First-principles data

formula	symmetry	case	functional	result
MgNi4P2(11-20)	R-3m	3.8 Å thick layer	PET-OMat-S (machine-learned potential)	surface energy γ 1.3 J m-2
AlB2-type MnB2	P6/mmm	-	r2SCAN meta-GGA	volume-normalized absorption cross section of a small nanosphere in water (400–700 nm) 17 μm²/μm³; volume-normalized absorption cross section of a small nanosphere in water (700–1350 nm) 5.4 μm²/μm³
magnesium pyrovanadate (Mg2V2O7)	C2/m	-	r2SCAN + spin-orbit coupling	r2SCAN band gap with spin-orbit coupling 2.86 eV
Cs9MgI11	P6_3	-	diffusion Monte Carlo on cohesion (with LDA's fixed nodes)	atomisation energy per atom calculated with diffusion QMC 2.80 eV per atom
lanthanum heptatantalate (LaTa7O19)	P-6c2	-	r2SCAN meta-GGA	mean onsite force constant of the lanthanum atoms 185 N/m; mean onsite force constant of the tantalum atoms 485 N/m; mean onsite force constant of the oxygen atoms 244 N/m
Ru3Al2B2	Cmmm	-	r2SCAN meta-GGA	electron-phonon interaction constant λel-ph 0.98; share of the total EPC constant due to the three lowest-frequency phonon branches 71 %; superconducting critical temperature Tc 9.2 K; Tc^aniso 12 K; McMillan Tc 9.7 K; Allen-Dynes superconducting critical temperature 10 K
KNaTlI3	P2_1/m	-	r2SCAN+rVV10	distance to the convex hull 74 meV/atom; atomisation energy per atom 2.68 eV per atom; crystallographic density Dx 4.49 g/cc; ΔHf (incl. SOC) -1.187 eV per atom
Ba4InIrO8(041)	Cmmm	terminated by BaO over 2 O, from the bulk band edges	r2SCAN meta-GGA	surface electron affinity χ 2.6 eV